Simulation summary

Cd₂ZnSe₂S (space group Cmc2₁), sulfur self-interstitial (Sᵢ) by r²SCAN+rVV10 => binding energy of a single interstitial S atom -1.33 eV, volume change on inserting one S atom 21.7 Å³, total magnetic moment of the cell with one extra S atom relative to the pristine cell 0.00 Bohr magnetons